compound, symmetry, system, method, mean effective mass of conduction electrons from one-shot GW [m₀]
trigonal ScAlCO, No. 156, "start: r²SCAN, carriers: electrons", "G0W0@r2SCAN, with spin-orbit coupling where it matters, averaged at 300 K, over all directions", 0.56